Simulation summary

At the r2SCAN meta-GGA level, Mn4FeCoGe4 (space group Pmm2) shows a cell volume V of 143.5 Å³ and a number of formula units Z of 1.

At the PET-OMAD-S (machine-learned potential) level, Al2NP (space group P3m1) shows a unit cell volume (Z = 1) of 59.85 Å³ and a volume per atom of 14.96 Å³.

At the r2SCAN meta-GGA level, Sc2InAl3Sb6 (space group Pm) shows a conventional cell volume (12 atoms) of 310.8 Å³ and a volume per atom of 25.90 Å³.

At the r2SCAN meta-GGA level, Fe5Pt4Au (space group P4/mmm) shows a unit cell volume (10 atoms) of 141.1 Å³ and a volume per atom of 14.11 Å³.

According to SCAN+rVV10, Bi2I5Br (space group P1) has a conventional cell volume of 334.8 Å³ and a number of formula units Z of 1.

At the DFT (PBEsol) level, Na2LiClBr2 (space group P3m1) shows a cell volume (Z = 1) of 135.7 Å³.

According to r2SCAN meta-GGA, Hf3TaC4 (space group Pm-3m) has a volume of the unit cell of 96.35 Å³, a number of atoms in the cell of 8 and a volume per atom of 12.04 Å³.

At the DFT (PBEsol) level, defect chalcopyrite ZnGa2S4 shows a unit-cell volume (Z = 2) of 288.6 Å³.

According to DFT (PBEsol), Ge3Si3P8 (space group C2) has a volume of the unit cell of 525.1 Å³, a number of formula units Z of 2 and a volume per atom of 18.75 Å³.

At the vdW-DF2 level, MgCoPb (space group P4/nmm) shows a unit cell volume of 126.3 Å³ and a number of formula units Z of 2.

According to DFT (PBEsol), Sr3GeTe (space group P3m1) has a volume of the unit cell (Z = 1) of 176.3 Å³.

At the HSE06 hybrid DFT level, W6PtAl (space group Pm-3) shows a unit-cell volume of 123.3 Å³ and a number of atoms in the cell of 8.

According to vdW-DF3-opt1, Cs3NaMoWO8 (space group P3m1) has a cell volume of 275.9 Å³, a number of formula units Z of 1 and a volume per atom of 19.71 Å³.

According to DFT-LDA, zinc-blende GaP (space group F-43m) has a cell volume (Z = 4) of 156.4 Å³ and a volume per atom of 19.55 Å³.

According to r2SCAN meta-GGA, RuRhAl2 (space group P4/mmm) has a conventional cell volume (4 atoms) of 52.85 Å³.

According to r²SCAN+SOC, Sc2Cu2S2TeSe (space group Cm) has a cell volume (16 atoms) of 333.5 Å³.

At the r²SCANh level, orthorhombic LaInO3 (space group Pnma) shows a unit cell volume (Z = 4) of 279.4 Å³ and a volume per atom of 13.97 Å³.

At the DFT-LDA level, Si2C3 (space group I-4m2) shows a unit cell volume of 183.0 Å³ and a number of atoms in the cell of 20.

At the PET-OMat-S (machine-learned potential) level, TaMn3Cr2 (space group Cmmm) shows a volume of the conventional unit cell of 148.0 Å³, a number of formula units Z of 2 and a volume per atom of 12.33 Å³.

According to DFT-LDA, SiSn (space group R-3m) has a volume of the unit cell (hexagonal axes) of 615.3 Å³, a number of formula units Z of 12 and a volume per atom of 25.64 Å³.

According to r²SCAN+rVV10, LiGe3SbTe5 (space group R3m) has a conventional cell volume (hexagonal axes) of 820.5 Å³ and a number of formula units Z of 3.

According to r2SCAN meta-GGA, Zr6C5 (space group C2/m) has a volume of the conventional unit cell (Z = 2) of 315.5 Å³ and a volume per atom of 14.34 Å³.

At the r²SCAN+D3(BJ) level, beta-V2O5 shows a conventional cell volume (Z = 2) of 156.3 Å³.

According to DFT-LDA, Cs2ClF (space group P4/mmm) has a unit-cell volume (Z = 1) of 132.8 Å³.

According to r2SCAN meta-GGA, ScFe (space group R-3m) has a cell volume V (hexagonal axes, Z = 111) of 3770 Å³.

According to DFT (PBEsol), Hf2CoSi2 (space group C2/m) has a unit cell volume (20 atoms) of 305.1 Å³.

According to r²SCAN+U, MgTi2O4 (space group I4_1/a) has a unit cell volume (Z = 4) of 314.4 Å³.

According to DFT (PBEsol), Mg2LaAu4Zn (space group R-3m) has a cell volume V (hexagonal axes) of 470.6 Å³ and a number of formula units Z of 3.

According to rev-vdW-DF2, GeSi3C3Sn (space group P3m1) has a cell volume of 227.8 Å³ and a number of atoms in the cell of 16.

At the SCAN level, Sr2PdLi (space group P4/mmm) shows a unit cell volume (Z = 1) of 123.0 Å³.

At the r²SCAN+rVV10 level, CsYHgSe3 (space group Cmcm) shows a cell volume of 740.9 Å³ and a number of atoms in the cell of 24.

At the r2SCAN meta-GGA level, ZnI2O6 (space group P2_1) shows a unit cell volume of 265.1 Å³, a number of atoms in the cell of 18 and a volume per atom of 14.73 Å³.